Simulation summary

Cu2HgSiSeTe3 in Cm
functional: GGA-PBEsol
lowest ω_opt(Γ) (< 0 if imaginary): 32.66 cm-1

Cd4GeSiO8 in P2/m
functional: GGA-PBEsol
reciprocal of the direction-averaged inverse hole effective mass: 2.196 m_0